{"formula": "MnAu5Zn4", "sg": "P4/mmm", "xc": "r²SCAN", "mean interband ε″ (800–2500 nm)": 29}
{"formula": "C19H11BrN2O3", "sg": "P-1", "xc": "r²SCAN+rVV10", "per-atom electron population of the occupied N(2p) states": 3.8, "normalized first moment of the occupied N 2p projected density of states about the VBM [eV]": -4.55, "per-atom electron population of the occupied Br(4p) states": 5.1, "normalized first moment of the occupied Br 4p projected density of states about the VBM [eV]": -2.63}